Calculated properties

r2SCAN+rVV10 gives tetragonal Bi2Zr in I4/mcm (remark: metallic, and in good metals electrons carry most of the heat) a bulk-to-shear modulus ratio of 2.01, a longitudinal acoustic velocity of 3.58 km/s, a transverse speed of sound of 1.96 km/s, an average speed of sound of 2.18 km/s, a T_D of 219 K and a theoretical minimum κ_L of 0.47 W/mK.